Crystal & Symmetry & Method & Result \\
\hline
trigonal PtPdLa2Sb2 & #156 & r2SCAN+rVV10 & electronic density of states at the Fermi level N(E_F) 0.17 per eV per atom \\
rhombohedral AuLiF6 & #148 & r2SCAN meta-GGA & stiffness coefficient c15 -0.8 GPa \\
tetragonal GaCd2CuTe4 & #121 & r2SCAN+rVV10 & elongation of the crystal's equilibrium form 1.04; degree of flatness of the equilibrium particle shape 1; dominant facet family's share of the equilibrium crystal shape (ECS) area 60 %; weighted surface energy γ̄ (Wulff shape) 0.43 J/m²; E_form (5 nm NP) -0.289 eV per atom; ECS sphericity 0.92 \\
orthorhombic Lu2CaO4 & #62 & r2SCAN meta-GGA & m_e* 0.81 mₑ \\